Calculations on Ga2Pt5Fe (Cmmm, no. 65) with r2SCAN meta-GGA yield a hull distance of 17 meV atom⁻¹, a cohesive energy of the solid of 5.34 eV atom⁻¹, a Fermi-level density of states of 0.27 per eV per atom, a γ_bare of 5.04 mJ/(mol K²), a ρ of 16.55 g cm⁻³ and a formation energy E_f calculated with spin–orbit coupling (SOC) of -0.471 eV atom⁻¹.